When MgSiSbAs in I212121 is calculated with PET-OMAD-S (machine-learned potential), the cell volume is 421.9 Å³, the number of formula units Z is 4 and the volume per atom is 26.37 Å³. We ran PBE on WRb₂Cl₆ in Fm-3m and found that its cell volume (36 atoms) is 1061 Å³. We ran PET-MAD-S 1.6 (machine-learned potential) on ZrTi2Ta2N5 in R3m and found that its cell volume (hexagonal axes) is 316.2 Å³ and its number of formula units Z is 3. When SnCd₂Cu₂Ag₂GeSe₈ in C2 is calculated with r2SCAN, the cell volume (32 atoms) is 814.6 Å³. We ran SevenNet-l3i5+D3(BJ) (machine-learned potential) on ZnMgKBO₃Cl₂ in R3 and found that its cell volume (hexagonal axes) is 565.6 Å³, its number of formula units Z is 3 and its volume per atom is 20.95 Å³. We ran SevenNet-0 (machine-learned potential) on TiHfPb₂O₆ in P4mm and found that its cell volume is 138.8 Å³ and its number of formula units Z is 1. When Ga8P3As5 in Amm2 is calculated with LDA, the cell volume is 679.3 Å³, the number of formula units Z is 2 and the volume per atom is 21.23 Å³. We ran r2SCANh on Cu₂CaO₃ in C2/c and found that its cell volume (Z = 16) is 1101 Å³.